Simulation summary

monoclinic In$_2$Fe$_2$S$_5$ in P2/c, monoclinic / r2SCAN+rVV10 / B$_0$ 42 GPa
Y2Pd in I4/mmm / r2SCAN / rigidity modulus 31 GPa / E 81 GPa